Crystal & Symmetry & System & Theory & Remark & Result & experiment \\
\hline
Ta3Sb & Pm-3n & - & vdW-DF-cx & - & computed VBM–CBM gap 0.0 eV & band gap 0 eV (A15, a metal, no gap) \\
GaSb, doped with 10^20.05 cm⁻³ Zn, grown at 600 °C with anion share 0.2 and 10^−1 bar of hydrogen, annealed at 400 °C & - & - & VASP (PBEsol with hybrid band edges) & - & log10 of the hole concentration in cm⁻³ 20.05; acceptor ionization energy E$_A$ 0.0107 eV; base-10 logarithm of the compensating charge per cubic centimeter 16.93; log10 of the solid solubility limit in atoms/cm³ 20.09; dopant chemical potential relative to saturation -0.0215 eV & - \\
rhombohedral LiCrS$_2$ & R3m, No. 160 & - & r2SCAN+rVV10 & - & formation enthalpy -1.3 eV/atom & - \\
rhombohedral Au3 Cl6 Rh1 & R$\bar{3}$ & - & HSE06 hybrid DFT & - & computed VBM–CBM gap 2.2 eV & - \\
platinum ditelluride & - & 2D sheet & r2SCAN meta-GGA & - & VBM depth below vacuum 4.9 eV & - \\
tetragonal anhydrous magnesium perchlorate & I-4m2, No. 119 & - & r2SCAN+rVV10 & - & volumetric mass density 2.95 g/cc; energy relative to the most stable decomposition products 143 meV per atom; cohesive energy per atom 2.99 eV/atom & Mg(ClO4)2 (P21/c): density 2.6 g/cm³ (given as specific gravity) \\
orthorhombic stannous chlorofluoride & Pnma, No. 62 & - & HSE06 hybrid DFT & - & computed lowest direct bandgap 4.32 eV & - \\
trigonal Y$_2$GeI$_2$ & P-3m1, No. 164 & - & r2SCAN+rVV10 & - & magnetic moment per atom 0.0 μ_B/atom & - \\
orthorhombic Y$_2$HfO$_5$ & Cmcm, No. 63 & (001) slab, 16.3 Å film & HSE06@PBE & - & computed VBM–CBM gap 4.5 eV & - \\
triclinic K$_2$FeBr$_4$ & P-1, No. 2 & - & r2SCAN+U & the magnetic order is undecided & maximum local moment m$_{max}$ 3.54 μ_B; magnetisation μ$_{0M}$ 0.00 T; magnetic energy difference ΔE = E$_{other}$ − E$_{FM}$ (lowest-energy other order) 0.0 meV per magnetic atom & - \\
rock-salt ScSb & Fm-3m & - & WC & - & average DOS within approximately ±0.2 eV of the Fermi level 0.183 states/eV per atom; mean Fermi velocity ⟨v$_F$⟩ 6.858 10⁵ m/s & - \\
InAlAsSb & R3m & -1.5% uniaxial strain along [0001], other dimensions held & PET-OMAD-S (machine-learned potential) & - & softest optical mode frequency at q = 0 (negative if unstable) 40.74 1/cm & - \\